V2(OH)2BrCl [P3m1, No. 156]; r²SCAN+U+rVV10; Vzz(Br) 11.7 ×10²¹ V/m²; electric field gradient asymmetry η at the bromine nucleus 0.09; modulus of the bromine nuclear quadrupole coupling e²Qq/h 87.1 MHz; highest zero-field quadrupole resonance frequency of the Br nuclei 43.6 MHz; Vzz(Cl) 1.91 ×10²¹ V/m²; electric field gradient asymmetry η at the chlorine nucleus 0.26
C7H6BNO2 [Fdd2, No. 43]; r²SCAN+rVV10; formation enthalpy -0.3 eV atom⁻¹